DFT results

| compound | space group | theory | remark | alloy formation enthalpy from the I-42d parent compounds CuGaSe2 and CuGaTe2 [meV atom⁻¹] |
|---|---|---|---|---|
| monoclinic Cu2Ga2TeSe3 | C2 | HSE06 hybrid DFT | doubtful: it includes the strain energy of another functional's geometry | 13.21 |